First-principles data

compound & symmetry & method & remark & result \\
\hline
Co$_2$AgCu$_2$ & I4mm & EAM (force field) & - & volume of the conventional unit cell 128.6 Å³; number of formula units Z 2 \\
W$_3$Mo & P2/m & PBEsol & - & conventional cell volume (4 atoms) 62.53 Å³ \\
B2 IrAl & Pm-3m & SevenNet-0 (machine-learned potential) & - & unit cell volume (2 atoms) 27.50 Å³; volume per atom 13.75 Å³ \\
Pt$_{12}$Zn$_3$Al & P4/mmm & r2SCAN & - & unit-cell volume (16 atoms) 236.2 Å³ \\
Sr$_2$In$_3$ & Fdd2 & PBEsol & - & unit-cell volume (40 atoms) 1233 Å³ \\
Fe$_{10}$AlGa$_5$ & Immm & PET-OMat-S (machine-learned potential) & - & conventional cell volume 399.0 Å³; number of formula units Z 2 \\
NpPd2Si2 & I4/mmm & r2SCAN & not the ground state & cell volume 173.3 Å³; number of formula units Z 2; volume per atom 17.33 Å³ \\
Hf$_2$V & P4/nmm & HSE06 & - & volume of the unit cell (6 atoms) 118.1 Å³; volume per atom 19.69 Å³ \\
PbCdSSe & Pmm2 & PBE & - & cell volume (4 atoms) 109.6 Å³; volume per atom 27.40 Å³ \\
NbSi2 & Cmcm & r2SCAN & - & unit cell volume (12 atoms) 180.2 Å³ \\
Hf$_3$Te$_2$Se$_4$ & Pm & rev-vdW-DF2 & - & conventional cell volume (Z = 2) 485.4 Å³ \\
Nb$_2$V$_3$Cr & Cmmm & r2SCAN & - & unit cell volume 174.9 Å³; number of atoms in the cell 12; volume per atom 14.57 Å³ \\
CaIrAl$_3$ & I4mm & SG4 & - & unit cell volume (Z = 2) 192.5 Å³ \\
NaCdOF & P4/nmm & r2SCAN & - & volume of the unit cell (8 atoms) 101.5 Å³ \\
Na$_2$ZnSnSSe$_3$ & Cm & PET-OMAD-S (machine-learned potential) & - & volume of the unit cell 397.9 Å³; number of atoms in the cell 16 \\
LaYInAl & F$\bar{4}$3m & r2SCAN & - & unit-cell volume (16 atoms) 436.0 Å³ \\
rocksalt SrSe & - & r2SCAN & - & unit-cell volume (8 atoms) 247.1 Å³ \\
Bi$_2$Sb$_2$PO$_4$Cl & Cm & PBE & - & unit-cell volume (Z = 2) 377.0 Å³; volume per atom 18.85 Å³ \\
Sc$_3$AlB & Pm$\bar{3}$m & r2SCAN & - & volume of the unit cell (Z = 1) 100.2 Å³; volume per atom 20.03 Å³ \\
Hf$_5$Si$_3$ & I4/mcm & r2SCAN & - & volume of the conventional unit cell (32 atoms) 583.7 Å³ \\
Pd3Fe7 & C2/m & PBEsol & - & unit cell volume (20 atoms) 250.5 Å³; volume per atom 12.53 Å³ \\
CuPt$_2$S$_4$ & P2/m & HSE06+D3 & - & cell volume 240.7 Å³; number of atoms in the cell 14 \\
C15 Laves phase TaV$_2$ & - & MACE-MPA-0 (machine-learned potential) & - & unit cell volume 363.4 Å³; number of formula units Z 8 \\
LaMg$_3$As$_3$ & R3m & r2SCAN+rVV10 & - & unit cell volume (hexagonal axes) 492.7 Å³; number of formula units Z 3 \\